Computed values

| Crystal | Symmetry | Theory | Result |
|---|---|---|---|
| ordered Pt3Sn0.5Ge0.5 | P4/mmm | DFT (r2SCAN) | N_5d(E_F) of Pt in states/(eV·Pt atom) 0.39; N_5s(E_F) of Sn in states/(eV·Sn atom) 0.001; N_5p(E_F) of Sn in states/(eV·Sn atom) 0.072; N_4s(E_F) of Ge in states/(eV·Ge atom) 0.001; N_4p(E_F) of Ge in states/(eV·Ge atom) 0.089 |
| Ta4FeB | P4/mcc | DFT (r2SCAN) | N_5d(E_F) of Ta in states/(eV·Ta atom) 0.49; N_3d(E_F) of Fe in states/(eV·Fe atom) 0.56; N_2p(E_F) of B in states/(eV·B atom) 0.13 |
| Hf4Mn3Co | P2/m | DFT (r2SCAN) | N_5d(E_F) of Hf in states/(eV·Hf atom) 0.73; N_3d(E_F) of Mn in states/(eV·Mn atom) 0.54; N_3d(E_F) of Co in states/(eV·Co atom) 0.22 |
| BaCuGe2 | R-3m | DFT (r2SCAN) | N_5d(E_F) of Ba in states/(eV·Ba atom) 0.46; N_3d(E_F) of Cu in states/(eV·Cu atom) 0.068; N_4s(E_F) of Ge in states/(eV·Ge atom) 0.023; N_4p(E_F) of Ge in states/(eV·Ge atom) 0.25 |
| Ba2InSi | Amm2 | DFT (r2SCAN) | N_5d(E_F) of Ba in states/(eV·Ba atom) 0.47; N_5s(E_F) of In in states/(eV·In atom) 0.015; N_5p(E_F) of In in states/(eV·In atom) 0.65; N_3p(E_F) of Si in states/(eV·Si atom) 0.18 |
| Y8Ge3AsS4 | R-3m | DFT (r2SCAN) | N_4d(E_F) of Y in states/(eV·Y atom) 0.24; N_4s(E_F) of Ge in states/(eV·Ge atom) 0.001; N_4p(E_F) of Ge in states/(eV·Ge atom) 0.12; N_4s(E_F) of As in states/(eV·As atom) 0.001; N_4p(E_F) of As in states/(eV·As atom) 0.047; N_3p(E_F) of S in states/(eV·S atom) 0.038 |
| Mg6RhBi2 | P-62m | DFT (r2SCAN) | N_4d(E_F) of Rh in states/(eV·Rh atom) 0.21; N_6s(E_F) of Bi in states/(eV·Bi atom) 0.012; N_6p(E_F) of Bi in states/(eV·Bi atom) 0.71 |
| Zr5Al | P-62m | DFT (r2SCAN) | N_4d(E_F) of Zr in states/(eV·Zr atom) 0.74; N_3p(E_F) of Al in states/(eV·Al atom) 0.20 |
| Fe2RhSi | P4mm | DFT (r2SCAN) | N_3d(E_F) of Fe in states/(eV·Fe atom) 0.27; N_4d(E_F) of Rh in states/(eV·Rh atom) 0.33; N_3p(E_F) of Si in states/(eV·Si atom) 0.17 |
| Ni2Pt9Zn | P4/mmm | DFT (r2SCAN) | N_3d(E_F) of Ni in states/(eV·Ni atom) 1.76; N_5d(E_F) of Pt in states/(eV·Pt atom) 0.91; N_3d(E_F) of Zn in states/(eV·Zn atom) 0.010 |
| Pd8Au2B | Imm2 | DFT (r2SCAN) | N_4d(E_F) of Pd in states/(eV·Pd atom) 0.76; N_5d(E_F) of Au in states/(eV·Au atom) 0.19; N_2p(E_F) of B in states/(eV·B atom) 0.091 |
| Ba8InGa2 | C2/m | DFT (r2SCAN) | N_5d(E_F) of Ba in states/(eV·Ba atom) 0.44; N_5s(E_F) of In in states/(eV·In atom) 0.023; N_5p(E_F) of In in states/(eV·In atom) 0.50; N_4s(E_F) of Ga in states/(eV·Ga atom) 0.019; N_4p(E_F) of Ga in states/(eV·Ga atom) 0.46 |
| Sc4AgS2 | Cmcm | DFT (r2SCAN) | N_3d(E_F) of Sc in states/(eV·Sc atom) 0.69; N_4d(E_F) of Ag in states/(eV·Ag atom) 0.054; N_3p(E_F) of S in states/(eV·S atom) 0.040 |
| Ru3Rh | Pmm2 | DFT (r2SCAN) | N_4d(E_F) of Ru in states/(eV·Ru atom) 0.86; N_4d(E_F) of Rh in states/(eV·Rh atom) 0.67 |
| PdPtSn | P63/mmc | DFT (r2SCAN) | N_4d(E_F) of Pd in states/(eV·Pd atom) 0.42; N_5d(E_F) of Pt in states/(eV·Pt atom) 0.26; N_5s(E_F) of Sn in states/(eV·Sn atom) 0.068; N_5p(E_F) of Sn in states/(eV·Sn atom) 0.37 |
| BiSn2S4 | R-3m | r2SCAN+rVV10 | N_6s(E_F) of Bi in states/(eV·Bi atom) 0.060; N_6p(E_F) of Bi in states/(eV·Bi atom) 0.23; N_5s(E_F) of Sn in states/(eV·Sn atom) 0.54; N_5p(E_F) of Sn in states/(eV·Sn atom) 0.14; N_3p(E_F) of S in states/(eV·S atom) 0.59 |
| Sr2RhIrSi2 | P-4m2 | r2SCAN+rVV10 | N_4d(E_F) of Sr in states/(eV·Sr atom) 0.59; N_4d(E_F) of Rh in states/(eV·Rh atom) 0.23; N_5d(E_F) of Ir in states/(eV·Ir atom) 0.24; N_3p(E_F) of Si in states/(eV·Si atom) 0.24 |
| HfAuZn | P-62m | DFT (r2SCAN) | N_5d(E_F) of Hf in states/(eV·Hf atom) 0.48; N_5d(E_F) of Au in states/(eV·Au atom) 0.054; N_3d(E_F) of Zn in states/(eV·Zn atom) 0.005 |
| Y2In2Al | P4/mbm | DFT (r2SCAN) | N_4d(E_F) of Y in states/(eV·Y atom) 0.65; N_5s(E_F) of In in states/(eV·In atom) 0.031; N_5p(E_F) of In in states/(eV·In atom) 0.25; N_3p(E_F) of Al in states/(eV·Al atom) 0.18 |
| BaSrAuGa | Amm2 | DFT (r2SCAN) | N_5d(E_F) of Ba in states/(eV·Ba atom) 0.79; N_4d(E_F) of Sr in states/(eV·Sr atom) 0.60; N_5d(E_F) of Au in states/(eV·Au atom) 0.096; N_4s(E_F) of Ga in states/(eV·Ga atom) 0.015; N_4p(E_F) of Ga in states/(eV·Ga atom) 1.25 |
| ZnSnAs2 | R3m | r2SCAN+rVV10 | N_3d(E_F) of Zn in states/(eV·Zn atom) 0.003; N_5s(E_F) of Sn in states/(eV·Sn atom) 0.003; N_5p(E_F) of Sn in states/(eV·Sn atom) 0.002; N_4s(E_F) of As in states/(eV·As atom) 0.001; N_4p(E_F) of As in states/(eV·As atom) 0.028 |
| Sn4SbTe7 | P-3m1 | r2SCAN+rVV10 | N_5s(E_F) of Sn in states/(eV·Sn atom) 0.26; N_5p(E_F) of Sn in states/(eV·Sn atom) 0.12; N_5s(E_F) of Sb in states/(eV·Sb atom) 0.099; N_5p(E_F) of Sb in states/(eV·Sb atom) 0.21; N_5s(E_F) of Te in states/(eV·Te atom) 0.013; N_5p(E_F) of Te in states/(eV·Te atom) 0.47 |
| RuAuZn | P4/nmm | DFT (r2SCAN) | N_4d(E_F) of Ru in states/(eV·Ru atom) 0.90; N_5d(E_F) of Au in states/(eV·Au atom) 0.063; N_3d(E_F) of Zn in states/(eV·Zn atom) 0.013 |
| RbAmSe4 | P4/nbm | r2SCAN+rVV10 | N_6d(E_F) of Am in states/(eV·Am atom) 0.090; N_5f(E_F) of Am in states/(eV·Am atom) 1.39; N_4p(E_F) of Se in states/(eV·Se atom) 0.15 |
| Zn9GaAl2 | P4/mmm | DFT (r2SCAN) | N_3d(E_F) of Zn in states/(eV·Zn atom) 0.011; N_4s(E_F) of Ga in states/(eV·Ga atom) 0.078; N_4p(E_F) of Ga in states/(eV·Ga atom) 0.38; N_3p(E_F) of Al in states/(eV·Al atom) 0.38 |
| TiRhPdAu | Pmmm | DFT (r2SCAN) | N_3d(E_F) of Ti in states/(eV·Ti atom) 0.48; N_4d(E_F) of Rh in states/(eV·Rh atom) 0.077; N_4d(E_F) of Pd in states/(eV·Pd atom) 0.054; N_5d(E_F) of Au in states/(eV·Au atom) 0.026 |
| FeNi6Sb | P4/mmm | DFT (r2SCAN) | N_3d(E_F) of Fe in states/(eV·Fe atom) 0.28; N_3d(E_F) of Ni in states/(eV·Ni atom) 0.86; N_5s(E_F) of Sb in states/(eV·Sb atom) 0.014; N_5p(E_F) of Sb in states/(eV·Sb atom) 0.32 |
| Pd2O3 | Cmmm | DFT (r2SCAN) | N_4d(E_F) of Pd in states/(eV·Pd atom) 0.43; N_2p(E_F) of O in states/(eV·O atom) 0.17 |
| Mg8RuAu2 | Immm | DFT (r2SCAN) | N_4d(E_F) of Ru in states/(eV·Ru atom) 0.93; N_5d(E_F) of Au in states/(eV·Au atom) 0.034 |
| Bi2InTe4 | R-3m | r2SCAN+rVV10 | N_6s(E_F) of Bi in states/(eV·Bi atom) 0.038; N_6p(E_F) of Bi in states/(eV·Bi atom) 0.22; N_5s(E_F) of In in states/(eV·In atom) 0.84; N_5p(E_F) of In in states/(eV·In atom) 0.027; N_5s(E_F) of Te in states/(eV·Te atom) 0.012; N_5p(E_F) of Te in states/(eV·Te atom) 0.43 |
| Ca2Mg3Ni2 | C2/m | DFT (r2SCAN) | N_3d(E_F) of Ca in states/(eV·Ca atom) 0.49; N_3d(E_F) of Ni in states/(eV·Ni atom) 0.45 |
| La8As3NS3 | R-3m | r2SCAN+rVV10 | N_5d(E_F) of La in states/(eV·La atom) 0.72; N_4f(E_F) of La in states/(eV·La atom) 0.081; N_4s(E_F) of As in states/(eV·As atom) 0.002; N_4p(E_F) of As in states/(eV·As atom) 0.075; N_2p(E_F) of N in states/(eV·N atom) 0.010; N_3p(E_F) of S in states/(eV·S atom) 0.043 |